DFT results

Task: estimate the r2SCAN result for Ca2MnPt2 (Immm).
Answer: average Ca Bader charge 1.37 e, average Mn Bader charge 0.45 e and average Pt Bader charge -1.59 e

Q: What does r2SCAN give for ZnCuIrBa (No. 160)?
A: The average Ba Bader charge is 1.23 e, the average Ir Bader charge is -1.24 e, the average Cu Bader charge is -0.15 e and the average Zn Bader charge is 0.16 e.

Q: What does r2SCAN give for CaIr2Zn2B (P4/mmm)?
A: The average Ca Bader charge is 1.44 e, the average Ir Bader charge is -0.73 e, the average Zn Bader charge is 0.05 e and the average B Bader charge is -0.08 e.

Q: What does r2SCAN+rVV10 give for TiTlLi3S4 (No. 215)?
A: The average Li Bader charge is 0.89 e, the average Tl Bader charge is 0.68 e, the average Ti Bader charge is 1.75 e and the average S Bader charge is -1.27 e.

Q: What does r2SCAN give for PaNpO6 (I4/mmm)?
A: The average Pa Bader charge is 3.05 e, the average Np Bader charge is 3.03 e and the average O Bader charge is -1.01 e.

Q: What does r2SCAN give for Ir6CrMo (No. 123)?
A: The average Mo Bader charge is 1.23 e, the average Cr Bader charge is 1.15 e and the average Ir Bader charge is -0.40 e.

Q: What does r2SCAN give for AgLa2O (No. 63)?
A: The average La Bader charge is 1.22 e, the average Ag Bader charge is -0.99 e and the average O Bader charge is -1.45 e.

Q: What does r2SCAN+rVV10 give for Bi3InK6 (No. 2)?
A: The average K Bader charge is 0.73 e, the average In Bader charge is 0.16 e and the average Bi Bader charge is -1.51 e.

Q: What does r2SCAN give for Ru2MgAs2 (No. 139)?
A: The average Mg Bader charge is 1.63 e, the average Ru Bader charge is -0.49 e and the average As Bader charge is -0.32 e.

Q: What does r2SCAN give for BiRhSc (No. 216)?
A: The average Sc Bader charge is 1.59 e, the average Rh Bader charge is -1.29 e and the average Bi Bader charge is -0.30 e.

Q: What does r2SCAN give for VMoAu (C2/m)?
A: The average V Bader charge is 0.68 e, the average Mo Bader charge is -0.24 e and the average Au Bader charge is -0.43 e.